Calculated properties

We ran r²SCAN with HSE06 band edges on the Ag(i) defect in AgNb3O8 in Ibam (reservoirs: phases into which the host would decompose) (remark: further charges may be stable) and found that its formation energy with the Fermi level at midgap is 1.78 eV.
We ran vdW-DF3-opt2 on a (1 0 0)-oriented CaPt2Ga2 surface in P4/nmm (film thickness 6.1 Å) (remark: doubtful: it includes the strain energy of another functional's geometry) and found that its γ_surf is 1.18 J/m2.